r²SCAN+rVV10 predicts that Cs2Se2S (space group Cmc21) has a hole mass along the a-axis of 3.6 mₑ, a hole mass parallel to the c-axis of 4.4 mₑ and a mh* along b of 21 mₑ. r2SCAN predicts that the (021) surface of La3Cu (space group Cmcm) (ending in La over LaCu) has a vacuum work function of 2.7 eV. SG4 gives Ca1 La1 Pd1 Zn2 (space group C2) a DOS near EF (about ±0.4 eV) of 0.627 states/eV per atom and a mixing enthalpy with respect to Immm Ca2PdZn2 and Immm La2PdZn2 of 13.22 meV/atom. r2SCAN gives Ag2 Bi1 Sb1 Se4 (space group I-4m2) an optical absorption per unit volume of a small spherical particle in water between 400 and 700 nm of 13 μm²/μm³ and an optical absorption per unit volume of a small spherical particle in water between 700 and 1350 nm of 3.4 μm²/μm³. r2SCAN predicts that Sc2HfRh5B2 (space group P4/mbm) has a mean Bader charge on scandium atoms of 1.67 e, a mean Bader charge on hafnium atoms of 1.61 e, a mean Bader charge on rhodium atoms of -0.93 e and a mean Bader charge on boron atoms of -0.14 e. PET-OMat-S (machine-learned potential) predicts that V7Al (space group Cmmm) has a minimum optical phonon frequency ω_min at the Γ point (imaginary modes negative) of 140.2 cm⁻¹. r2SCAN predicts that As1 Bi1 Cd2 O6 (space group Cmc21) has a C11 of 145 GPa, a C12 of 29.5 GPa, a C13 of 68.2 GPa, a C22 of 69.9 GPa, a C23 of 52.3 GPa and a C33 of 192 GPa. r2SCAN gives C1 Ge1 Mn3 (space group I4/mcm) a PDOS(EF) of manganese 3d orbitals per eV per atom of Mn of 0.43, a PDOS(EF) of germanium 4s orbitals per eV per atom of Ge of 0.008, a PDOS(EF) of germanium 4p orbitals per eV per atom of Ge of 0.12 and a PDOS(EF) of carbon 2p orbitals per eV per atom of C of 0.052. r2SCAN predicts that Ga2 Pt2 Sc1 Y1 (space group P-3m1) has a L* value of 69, a colour parameter a* of 3, a color parameter b* of -1 and a chroma C* of 3. optPBE-vdW predicts that La1 Pd1 Pt1 Y1 (space group Amm2) has an atomic volume of 24 Å³ per atom. r²SCAN+rVV10 predicts that Ge1 O5 Sc2 Zn1 (space group P3m1) has an E_onset (α = 10 μm⁻¹) of 2.978 eV, an optical reflectance for 589 nm light of 19.19 %, a RI at 589 nm of 2.559, a k (589 nm) of 0.000, a RI at 193 nm of 2.352 and a k (193 nm) of 1.236. r²SCAN+rVV10 gives Cl4 Cs2 F2 Pu1 (space group C2/m) a calculated electronic band gap of 1.6 eV. dielectric-dependent PBE0 gives a-Zr0.7Ta0.3O2.15 deposited on Si3Ge (remark: a learned potential made the glass; this method failed its lab check) a calculated gate dielectric bandgap of 5.617 eV. r2SCAN predicts that Cu3 Zr4 (space group I4/mmm) has an atomic volume of 18 Å³ per atom. r²SCAN+rVV10 predicts that a Ni_Cu center in Cu1 K2 P1 (space group Cmcm) (sublattice concentration 1/8) has a total spin moment ms of the cell of 1 μB and a maximum local spin moment of 0.760 μB. r2SCAN gives Al3 Ga8 La3 (space group Immm) a number of 5d electrons per lanthanum atom in filled states of 2.3, a band center ε_5d − EF of occupied La states of -2.67 eV, a number of 4f electrons per lanthanum atom in filled states of 0.2, a band center ε_4f − EF of occupied La states of -1.67 eV, a number of 4s electrons per gallium atom in filled states of 1.0 and a band center ε_4s − EF of occupied Ga states of -6.78 eV.